Simulation summary

formula & space group & theory & remark & net moment [μB/formula unit] \\
\hline
Ge1 Mg1 Te2 & R3̄m, rhombohedral & r2SCAN+rVV10 & - & 0.00 \\
lutetium tritelluride & Cmcm, orthorhombic & rev-vdW-DF2 & - & 0.00 \\
NiTa2O6 & P42/mnm & PBE0 & other calculations of this phase find no net moment & 2.00 \\
Nb2 O6 Sc1 & P2₁/c, monoclinic & DFT (r2SCAN) & - & 0.98 \\
As1 Br5 Mn4 & C2/m, monoclinic & r2SCAN+U+rVV10 & - & 0.00 \\
InTi4NiSe8 & F-43m & optB88-vdW & another spin order may be lower & 1.95 \\
Mg4 Nb2 O9 & P3̄c1, trigonal & hybrid DFT (HSE06) & - & 0.00 \\
CoCu2Al2 & I4mm & HISS & another spin order may be lower & 1.68 \\